Simulation summary

[r²SCAN+U] Cr2Si5O12 (space group C222): calculated E_gap = 3.41 eV
[MS2] cubic ZnCu₂Ge (space group Fm3̄m): calculated E_gap = 0.00 eV
[HSE] Bi2O2S (space group Pnnm): calculated E_gap = 1.53 eV
[r²SCAN] (110)-oriented tetragonal TiWRuCu surface (space group P4mm), 6.6 Å slab: calculated E_gap = 0.00 eV
[HSE] trigonal WO₃N₂H₄ (space group P3₂21): calculated E_gap = 4.67 eV
[PBE0] rhombohedral KLaO₂ (space group R3̄m): calculated E_gap = 5.95 eV
[rev-vdW-DF2] monoclinic HfZr₂TiN₄ (space group C2/m), +2% [001] uniaxial strain, lateral dimensions fixed: calculated E_gap = 0.00 eV
[r²SCAN+rVV10] orthorhombic AgAuTe (space group Cmcm): calculated E_gap = 0.00 eV
[HSE] orthorhombic ZrTi₂N₃I₃ (space group Pmmn): calculated E_gap = 1.06 eV
[HSE] monoclinic Ga₄Zr₂SnO₁₂ (space group C2/m): calculated E_gap = 4.38 eV
[r²SCAN+SOC] TaNbP2 (space group P4/mmm): calculated E_gap = 0.00 eV
[BEEF-vdW] rhombohedral Cs₂Ta₃TcO₁₂ (space group R3m): calculated E_gap = 1.34 eV
[r²SCAN] cubic LiIrBe₂ (space group Fm3̄m): calculated E_gap = 0.00 eV
[GGA-PBEsol] YZn5 (space group P6/mmm): calculated E_gap = 0.00 eV
[r²SCAN] tetragonal YNi₂P₂ (space group I4/mmm): calculated E_gap = 0.00 eV
[G0W0 with spin-orbit coupling] rhombohedral Tl₄BaV₂O₈ (space group R3̄m): calculated E_gap = 3.98 eV
[HSE] orthorhombic SrCaTi₂O₆ (space group Pmc2₁): calculated E_gap = 3.86 eV
[DFT-LDA] hexagonal close-packed Ag, +2.4% biaxial strain parallel to (101̄0): calculated E_gap = 0.00 eV; vs measured: unstrained Ag (Fm-3m): band gap 0 eV (a metal, no gap)
[GGA-PBEsol] rutile RhO₂, at a pressure of 1.5 GPa: calculated E_gap = 0.00 eV
[HSE] SbPSe3 (space group Cc): calculated E_gap = 1.19 eV
[r²SCAN] Ti2TaZnC2 (space group P63/mmc): calculated E_gap = 0.00 eV
[HSE] tetragonal RbCrSe (space group P4/nmm): calculated E_gap = 0.40 eV
[HSE] hexagonal Li₆BeO₄ (space group P6₃mc): calculated E_gap = 6.79 eV
[HSE] tetragonal SrHI (space group P4/nmm): calculated E_gap = 4.09 eV